{"compound": "Al₂SbAs", "space_group": "I4̄2d", "method": "HSE06", "clamped-ion dielectric permittivity ε(∞)": 9.24, "index of refraction": 3.04, "birefringence Δn": 0.001, "R (below E_g)": 0.255, "clamped-ion polarisability [Å³ per formula unit]": 18.0}
{"compound": "ScSiSe₃", "space_group": "R3̄", "method": "HSE06", "clamped-ion dielectric permittivity ε(∞)": 6.63, "index of refraction": 2.58, "birefringence Δn": 0.506, "R (below E_g)": 0.194, "clamped-ion polarisability [Å³ per formula unit]": 18.9}
{"compound": "NH₄BeF₃", "space_group": "P2₁/c", "lab value": "NH4BeF3 (phase not stated): refractive index = 1.34 (at 589 nm)", "method": "HSE06", "clamped-ion dielectric permittivity ε(∞)": 1.84, "index of refraction": 1.36, "birefringence Δn": 0.013, "R (below E_g)": 0.023, "clamped-ion polarisability [Å³ per formula unit]": 4.14}
{"compound": "vacancy-ordered double perovskite Cs₂HfI₆", "method": "r2SCAN and r2SCAN+rVV10", "clamped-ion dielectric permittivity ε(∞)": 4.04, "lattice contribution to the static dielectric constant": 3.31, "index of refraction": 2.01, "birefringence Δn": 0.000, "R (below E_g)": 0.113, "clamped-ion polarisability [Å³ per formula unit]": 46.6}
{"compound": "KInW₂O₈", "space_group": "P3̄m1", "method": "HSE06", "clamped-ion dielectric permittivity ε(∞)": 2.74, "index of refraction": 1.66, "birefringence Δn": 0.032, "R (below E_g)": 0.061, "clamped-ion polarisability [Å³ per formula unit]": 18.7}
{"compound": "CaZnSi₂N₄", "space_group": "I4̄", "method": "r2SCAN", "clamped-ion dielectric permittivity ε(∞)": 4.95, "lattice contribution to the static dielectric constant": 7.04, "index of refraction": 2.23, "birefringence Δn": 0.051, "R (below E_g)": 0.144, "clamped-ion polarisability [Å³ per formula unit]": 12.2}
{"compound": "LuNbO4", "space_group": "C2/m", "method": "HSE06", "clamped-ion dielectric permittivity ε(∞)": 3.78, "index of refraction": 1.94, "birefringence Δn": 0.125, "R (below E_g)": 0.103, "clamped-ion polarisability [Å³ per formula unit]": 10.2}
{"compound": "Li₃Sb", "space_group": "Fm3̄m", "method": "HSE06", "clamped-ion dielectric permittivity ε(∞)": 8.93, "index of refraction": 2.99, "birefringence Δn": 0.000, "R (below E_g)": 0.248, "clamped-ion polarisability [Å³ per formula unit]": 12.1}
{"compound": "Ba₂GeO₄", "space_group": "Pnma", "lab value": "refractive index = 1.83 (orthorhombic, at 589 nm, least principal value)", "method": "r2SCAN", "clamped-ion dielectric permittivity ε(∞)": 3.06, "lattice contribution to the static dielectric constant": 7.64, "index of refraction": 1.75, "birefringence Δn": 0.017, "R (below E_g)": 0.074, "clamped-ion polarisability [Å³ per formula unit]": 13.4}
{"compound": "KZnBr₃·2H₂O", "space_group": "P2₁/c", "method": "HSE06", "clamped-ion dielectric permittivity ε(∞)": 2.65, "index of refraction": 1.63, "birefringence Δn": 0.050, "R (below E_g)": 0.057, "clamped-ion polarisability [Å³ per formula unit]": 17.4}
{"compound": "Sr₂Pt₃O₈", "space_group": "R3̄m", "method": "HSE06", "clamped-ion dielectric permittivity ε(∞)": 4.70, "index of refraction": 2.17, "birefringence Δn": 0.501, "R (below E_g)": 0.136, "clamped-ion polarisability [Å³ per formula unit]": 24.5}
{"compound": "Ba2Ca2BiPO", "space_group": "I4mm", "method": "r2SCAN and r2SCAN+rVV10", "clamped-ion dielectric permittivity ε(∞)": 8.16, "lattice contribution to the static dielectric constant": 13.4, "index of refraction": 2.86, "birefringence Δn": 0.327, "R (below E_g)": 0.232, "clamped-ion polarisability [Å³ per formula unit]": 33.3}
{"compound": "Cs3(BH4)(B12H12)", "space_group": "P23", "method": "HSE06", "clamped-ion dielectric permittivity ε(∞)": 2.35, "index of refraction": 1.53, "birefringence Δn": 0.000, "R (below E_g)": 0.044, "clamped-ion polarisability [Å³ per formula unit]": 35.1}
{"compound": "ZnSO4", "space_group": "F-43m", "lab value": "ZnSO4 (zinkosite, Pnma): refractive index = 1.669 (at 589 nm)", "method": "r2SCAN", "remark": "has imaginary modes", "clamped-ion dielectric permittivity ε(∞)": 1.99, "index of refraction": 1.41, "birefringence Δn": 0.000, "R (below E_g)": 0.029, "clamped-ion polarisability [Å³ per formula unit]": 7.02, "highest LO frequency of the IR-active modes [cm-1]": 1280}
{"compound": "YInSe₃", "space_group": "P3m1", "method": "HSE06", "clamped-ion dielectric permittivity ε(∞)": 6.53, "index of refraction": 2.55, "birefringence Δn": 0.025, "R (below E_g)": 0.191, "clamped-ion polarisability [Å³ per formula unit]": 22.2}
{"compound": "Ag5(PO4)Te", "space_group": "P4/nmm", "method": "r2SCAN", "clamped-ion dielectric permittivity ε(∞)": 6.62, "lattice contribution to the static dielectric constant": 6.75, "index of refraction": 2.57, "birefringence Δn": 0.250, "R (below E_g)": 0.194, "clamped-ion polarisability [Å³ per formula unit]": 28.1}